DFT results

K2Se2O7 (C2) / HSE06 hybrid DFT / calculated band gap: 5.26 eV
NiSiP2 (P-4m2) / HISS / calculated band gap: 0.00 eV
NiSnO3 (R-3, no. 148) / r2SCAN+U / calculated band gap: 2.43 eV
Rb2USnSe4 (P2/m, no. 10) / HSE06 hybrid DFT / calculated band gap: 1.64 eV
Cs2KCo(CN)6 (P21/c, no. 14) / HSE06 hybrid DFT / calculated band gap: 6.92 eV
Cd3Y4Fe2 (P2/m, no. 10), spin-polarized, FM / vdW-DF-cx / calculated band gap: 0.00 eV
WNi4 (I4/m, no. 87) / HSE12 / calculated band gap: 0.00 eV
Tm2Cu2O5 (Pna21) / r2SCAN meta-GGA (remark: 4f levels left out) / calculated band gap: 1.46 eV